PBEsol predicts that tetragonal WMoO6 in P4mm, tetragonal has a unit cell volume of 111.5 Å³, a number of formula units Z of 1 and a volume per atom of 13.93 Å³.

r²SCAN gives Ba2NaO3 in Immm a unit cell volume of 222.3 Å³, a number of formula units Z of 2 and a volume per atom of 18.53 Å³.

r²SCAN gives tetragonal YCu4Si2 in P4_2/mnm, tetragonal a conventional cell volume (Z = 2) of 200.9 Å³.

r²SCAN predicts that monoclinic ordered Ga0.4Al0.6As in C2, monoclinic has a unit cell volume (20 atoms) of 456.7 Å³.

PBE predicts that bcc Ag has a cell volume of 36.08 Å³, a number of atoms in the cell of 2 and a volume per atom of 18.04 Å³.

optB88-vdW predicts that cubic AlSb in F-43m, cubic has a cell volume V (Z = 4) of 240.0 Å³.

r²SCAN gives rhombohedral ErAuH in R-3m, rhombohedral a cell volume V (hexagonal axes, Z = 6) of 308.9 Å³.

HSE06 predicts that Mg5S4Te in I-4m2 has a unit cell volume of 492.3 Å³, a number of atoms in the cell of 20 and a volume per atom of 24.61 Å³.

PBEsol predicts that rhombohedral SnTiN2 in R-3m, rhombohedral has a volume of the unit cell (hexagonal axes) of 144.4 Å³, a number of atoms in the cell of 12 and a volume per atom of 12.03 Å³.

r²SCAN gives monoclinic CaAlSi in C2/m, monoclinic a unit cell volume (24 atoms) of 518.4 Å³.

OFR2 gives cubic SnFe3 in Pm-3m, cubic a cell volume V of 53.42 Å³ and a number of atoms in the cell of 4.

r2SCAN+D3(BJ) gives rocksaline MgMoN2 a cell volume (8 atoms) of 76.23 Å³ and a volume per atom of 9.528 Å³.

r2SCAN+U predicts that monoclinic TlY16BiNi14O56 in C2/m, monoclinic has a unit-cell volume of 1955 Å³, a number of formula units Z of 2 and a volume per atom of 11.11 Å³.

PET-OMat-S (machine-learned potential) predicts that tetragonal Ti2IrAl8 in P4/mmm, tetragonal has a unit cell volume (11 atoms) of 179.0 Å³ and a volume per atom of 16.28 Å³.

SevenNet-l3i5 (machine-learned potential) gives WC-type NbN a unit cell volume of 22.22 Å³ and a number of atoms in the cell of 2.

PET-OMat-S (machine-learned potential) gives IrNiGe in P63/mmc a conventional cell volume of 81.90 Å³, a number of atoms in the cell of 6 and a volume per atom of 13.65 Å³.

PBE predicts that rhombohedral Zr3Ge3N8 in R3, rhombohedral has a conventional cell volume (hexagonal axes, 42 atoms) of 578.3 Å³ and a volume per atom of 13.77 Å³.

SevenNet-l3i5 (machine-learned potential) predicts that orthorhombic CrFeH in Pmma, orthorhombic has a volume of the unit cell (6 atoms) of 47.82 Å³.

r²SCAN gives senarmontite (Sb2O3) a unit-cell volume of 1442 Å³, a number of atoms in the cell of 80 and a volume per atom of 18.02 Å³.

PBEsol gives orthorhombic VS in Pnma, orthorhombic a unit cell volume of 104.1 Å³ and a number of atoms in the cell of 8.

vdW-DF-cx predicts that monoclinic NbCl4 in C2/m, monoclinic has a unit cell volume (Z = 4) of 462.9 Å³.

r²SCAN gives MgCd5S6 in Cm a volume of the conventional unit cell (Z = 2) of 597.6 Å³.

r²SCAN gives tetragonal TaAg in P4/mmm, tetragonal a cell volume of 34.56 Å³, a number of formula units Z of 1 and a volume per atom of 17.28 Å³.

PBE predicts that rhombohedral Pb2SnTiO6 in R3m, rhombohedral has a unit-cell volume (hexagonal axes, 30 atoms) of 405.5 Å³.

r2SCAN+rVV10 predicts that monoclinic InBS3 in C2/c, monoclinic has a cell volume V of 770.4 Å³ and a number of atoms in the cell of 40.

PBEsol gives CaNaO2 in P4/mmm a unit cell volume of 53.35 Å³ and a number of atoms in the cell of 4.

r2SCAN+rVV10 predicts that monoclinic ZnInSnCl5 in C2/c, monoclinic has a unit cell volume (32 atoms) of 939.2 Å³.

r2SCAN+rVV10 predicts that trigonal KAlMo2O8 in P-3m1, trigonal has a unit cell volume (12 atoms) of 182.3 Å³.

r2SCAN+rVV10 gives trigonal Ba3P6O6N8 in P-3, trigonal a unit cell volume of 297.6 Å³ and a number of atoms in the cell of 23.

r²SCAN gives WGe2 in I4/mmm a volume of the unit cell of 90.34 Å³ and a number of formula units Z of 2.

PET-OMat-S (machine-learned potential) gives monoclinic Cu3BiTe4 in C2/m, monoclinic a unit cell volume of 403.6 Å³ and a number of atoms in the cell of 16.

r2SCAN+rVV10 predicts that RbLiHfSe3 in Cmcm has a cell volume V (24 atoms) of 601.9 Å³.